Computed values

Formula & Symmetry & Functional & Result & experiment \\
\hline
FeV2S6 & C2/m & rVV10 & density 3.686 g/cm³; mean distance to the nearest neighbour 2.286 Å; lattice constant a 14.96 Å; lattice constant b 3.235 Å; lattice constant c 6.940 Å; β of the conventional cell 110.0 ° & - \\
wurtzite InAs & P63mc & r²SCAN+rVV10 & density 5.60 g/cm³; energy above competing phases 7 meV/atom; cohesive energy 3.21 eV/atom & InAs (zinc blende, F-43m): cohesive energy = 2.85 eV per atom; InAs (zincblende, F-43m): density = 5.667 g/cm³ \\
Co$_{21}$B$_{6}$Sb$_{2}$ & Fm-3m, cubic & r2SCAN & density 8.87 g/cm³; cohesive energy 4.96 eV/atom; states at Fermi level 0.88 per eV per atom & - \\
V$_{6}$AlS$_{12}$ & Imm2, orthorhombic & r2SCAN & density 3.44 g/cm³; cohesive energy 4.69 eV/atom & - \\